Calculated properties

corundum-type In2O3 in R-3c, #167, native O interstitial by r²SCAN with HSE06 band edges => ZPL energy for electron capture by the +1 charge state 1.68 eV, Franck–Condon shift for electron capture at charge +1 0.86 eV, average phonon energy for electron capture in charge state +1 68 meV, HR factor S, lower limit (e⁻ capture, charge state +1) 12.7, Eem (radiative e⁻ capture, initial charge +1) 0.81 eV
monoclinic LuScIn4S8 in C2/m, #12, -1% equibiaxial strain in (010) by PET-OMAD-S (machine-learned potential) => cell volume per atom 23 Å^3/atom
orthorhombic SrMgF4 in Cmcm, #63 by r²SCAN shifted to the HSE06 gap => lowest photon energy with direct absorption coefficient α_dir ≥ 1 μm⁻¹ 8.96 eV, computed absorption onset relative to the band gap 0.27 eV, lowest photon energy with direct absorption coefficient α_dir ≥ 10 μm⁻¹ 9.49 eV, direct absorption coefficient at 589 nm 0.00 per μm, ideal PCE at 0.5 μm absorber thickness (direct transitions only) 0.0 %
AlAs (110) [F-43m]/PbS (100) [Fm-3m] stack by r²SCAN+rVV10 => work of interfacial separation 0.488 J/m^2, minimum atom–atom distance between film and substrate 2.35 angstrom, interface dipole Δ 1.22 eV